At the r2SCAN+SOC level, monoclinic CGe2Si4Sn (space group Pm) shows a density of states within about 0.2 eV of the Fermi level of 0.101 states/eV per atom.
According to r2SCAN+rVV10, tetragonal NiPdTi4 (space group P4/mmm) has a density of states within about 0.2 eV of the Fermi level of 0.655 states/eV per atom.
At the r2SCAN meta-GGA level, trigonal Al3As4Sb (space group P3m1) shows a density of states within about 0.2 eV of the Fermi level of 0.177 states/eV per atom.
At the HSE03 level, WSi (space group P4/nmm) shows a density of states within about 0.2 eV of the Fermi level of 0.203 states/eV per atom and a mean Fermi velocity of 5.180 10⁵ m/s.
At the GGA-PBEsol level, monoclinic Hf2MnS3Se3 (space group Cm) (lattice fixed to that of Ti2MnSe3S3) shows a density of states within about 0.2 eV of the Fermi level of 0.208 states/eV per atom, a spin polarisation near the Fermi level of -36.03 % and a largest spin moment on one atom of 2.697 μB.
At the r2SCAN meta-GGA level, tetragonal Mo3Ta (space group P4/mmm) shows a density of states within about 0.2 eV of the Fermi level of 0.473 states/eV per atom, a mean Fermi velocity of 6.993 10⁵ m/s, a shear modulus (Hill average) of 112.4 GPa, a Young's modulus (Hill average) of 294.3 GPa, an elastic constant C11 of 456.7 GPa and an elastic constant C12 of 159.3 GPa.
According to r2SCAN meta-GGA, tetragonal MoRuTaTi (space group P4mm) has a density of states within about 0.2 eV of the Fermi level of 0.693 states/eV per atom, a mean Fermi velocity of 4.205 10⁵ m/s, a Drude plasma energy (mean over directions) of 5.730 eV, a Drude plasma energy (in the basal plane) of 5.967 eV, a Drude plasma energy (along c) of 5.224 eV and a resistivity times mean free path, ρλ (mean over directions) of 8.539 10⁻¹⁶ Ω m².
According to GGA-PBEsol, WNb2Rh3 (space group P4/mmm) has a density of states within about 0.2 eV of the Fermi level of 0.765 states/eV per atom, a shear modulus (Hill average) of 104.9 GPa, a Young's modulus (Hill average) of 278.1 GPa, an elastic constant C11 of 473.7 GPa, an elastic constant C12 of 125.1 GPa and an elastic constant C13 of 188.5 GPa.
At the r2SCAN meta-GGA level, tetragonal AuCaGe2Pt (space group I-4m2) shows a density of states within about 0.2 eV of the Fermi level of 0.401 states/eV per atom, a Drude plasma energy (mean over directions) of 5.671 eV, a Drude plasma energy (in the basal plane) of 5.513 eV, a Drude plasma energy (along c) of 5.974 eV, a resistivity times mean free path, ρλ (mean over directions) of 12.52 10⁻¹⁶ Ω m² and a resistivity times mean free path, ρλ (in the basal plane) of 12.43 10⁻¹⁶ Ω m².
According to GGA-PBEsol, Sc2RuPt (space group P4/mmm) (+3% biaxial strain in the (100) plane, other dimensions held) (remark: doubtful) has a density of states within about 0.2 eV of the Fermi level of 0.247 states/eV per atom and a mean Fermi velocity of 5.105 10⁵ m/s.
At the r2SCAN meta-GGA level, cubic Ag3Ga (space group Pm-3m) ((111) in-plane biaxial strain of -0.8%) shows a density of states within about 0.2 eV of the Fermi level of 0.298 states/eV per atom, a mean Fermi velocity of 12.01 10⁵ m/s, an energy relative to the unstrained cell of 1.130 meV/atom and a mean in-plane stress, positive in tension of -1.315 GPa.
At the WC level, monoclinic Hf2Si3Ti2 (space group C2/m) shows a density of states within about 0.2 eV of the Fermi level of 0.618 states/eV per atom.
At the HSEsol level, tetragonal Al2CuTi (space group P4/mmm) shows a density of states within about 0.2 eV of the Fermi level of 0.312 states/eV per atom and a mean Fermi velocity of 6.716 10⁵ m/s.
According to GGA-PBEsol, tetragonal Ag5Hg4 (space group I4/mmm) has a density of states within about 0.2 eV of the Fermi level of 0.277 states/eV per atom.
According to HSE12s, TaSe2 (space group R3m) (at 6 GPa) has a density of states within about 0.2 eV of the Fermi level of 0.625 states/eV per atom and a mean Fermi velocity of 3.474 10⁵ m/s.
According to r2SCAN+SOC, tetragonal AuFe2Zn (space group P4/mmm) has a density of states within about 0.2 eV of the Fermi level of 0.581 states/eV per atom, a largest spin moment on one atom of 2.975 μB and a largest orbital moment on one atom, in size of 0.052 μB.
According to r2SCAN meta-GGA, trigonal AsSbSr (space group P3m1) (lattice fixed to that of BaSbAs) has a density of states within about 0.2 eV of the Fermi level of 0.255 states/eV per atom, a Drude plasma energy (mean over directions) of 2.666 eV, a Drude plasma energy (in the basal plane) of 3.187 eV, a Drude plasma energy (along c) of 1.003 eV, a resistivity times mean free path, ρλ (mean over directions) of 51.55 10⁻¹⁶ Ω m² and a resistivity times mean free path, ρλ (in the basal plane) of 38.40 10⁻¹⁶ Ω m².
At the GGA-PBEsol level, PtAgCuAl (space group Pmmm) (-1.6% biaxial strain in the (001) plane) shows a density of states within about 0.2 eV of the Fermi level of 0.361 states/eV per atom, a mean Fermi velocity of 7.291 10⁵ m/s, an energy relative to the unstrained cell of 5.756 meV/atom and a mean in-plane stress, positive in tension of -4.266 GPa.
At the LDA (VWN) level, NbPtS2Se2 (space group P-3m1) shows a density of states within about 0.2 eV of the Fermi level of 0.475 states/eV per atom.
At the r2SCAN meta-GGA level, Ag7Cu (space group Fm-3m) (on the lattice of Pt7Cu) shows a density of states within about 0.2 eV of the Fermi level of 0.259 states/eV per atom.
At the GGA-PBEsol level, CuAl2-type NiTa2 (space group I4/mcm) ((100) in-plane biaxial strain of +2%) shows a density of states within about 0.2 eV of the Fermi level of 0.973 states/eV per atom, an energy relative to the unstrained cell of 12.34 meV/atom and a mean in-plane stress, positive in tension of 6.397 GPa.
At the r2SCAN meta-GGA level, tetragonal Ag6CaGe2 (space group P4/mmm) ((001) in-plane biaxial strain of +1%) shows a density of states within about 0.2 eV of the Fermi level of 0.256 states/eV per atom, an energy relative to the unstrained cell of 1.011 meV/atom and a mean in-plane stress, positive in tension of 0.832 GPa.
At the r2SCAN meta-GGA level, A15 trivanadium silicide (space group Pm-3n) (under uniaxial strain of -0.75% in the [111] direction) shows a density of states within about 0.2 eV of the Fermi level of 1.429 states/eV per atom, an energy relative to the unstrained cell of 0.205 meV/atom and a uniaxial stress, positive in tension of -1.307 GPa.
According to r2SCAN meta-GGA, tetragonal CdSe2Sn (space group P4/mmm) (lattice fixed to that of PbSnSe2) has a density of states within about 0.2 eV of the Fermi level of 0.165 states/eV per atom and a mean Fermi velocity of 6.880 10⁵ m/s.
At the r2SCAN+D3(BJ)-ATM+SOC level, orthorhombic C3HfNTi3 (space group Amm2) shows a density of states within about 0.2 eV of the Fermi level of 0.211 states/eV per atom.
According to r2SCAN-L, tetragonal PdRuSi2Zr (space group I-4m2) has a density of states within about 0.2 eV of the Fermi level of 0.433 states/eV per atom.
At the mBEEF level, trigonal GaIn2La3 (space group P-3m1) shows a density of states within about 0.2 eV of the Fermi level of 0.568 states/eV per atom.
According to GGA-PBEsol, orthorhombic Ir2Ta (space group Cmcm) has a density of states within about 0.2 eV of the Fermi level of 0.704 states/eV per atom, a shear modulus (Hill average) of 149.8 GPa, a Young's modulus (Hill average) of 387.6 GPa, a Drude plasma energy (mean over directions) of 4.118 eV, a resistivity times mean free path, ρλ (mean over directions) of 12.45 10⁻¹⁶ Ω m² and a Poisson's ratio (Hill average) of 0.294.
According to SOGGA, monoclinic CHf4N5Zr2 (010) (space group C2/m) (film 14.5 angstroms in thickness) has a density of states within about 0.2 eV of the Fermi level of 0.359 states/eV per atom.
According to mBEEF, tetragonal BaPdSi3 (space group I4mm) has a density of states within about 0.2 eV of the Fermi level of 0.379 states/eV per atom.
According to r2SCAN meta-GGA, Sc2HfAg (space group P4/mmm) (remark: doubtful) has a density of states within about 0.2 eV of the Fermi level of 1.059 states/eV per atom and a mean Fermi velocity of 2.748 10⁵ m/s.
At the r2SCAN meta-GGA level, tetragonal FePt2Zn (space group P4/mmm) ((001) in-plane biaxial strain of +1.2%) shows a density of states within about 0.2 eV of the Fermi level of 0.414 states/eV per atom, a mean Fermi velocity of 5.975 10⁵ m/s, a spin polarisation near the Fermi level of -52.59 %, a largest spin moment on one atom of 3.297 μB, an energy relative to the unstrained cell of 3.036 meV/atom and a mean in-plane stress, positive in tension of 2.921 GPa.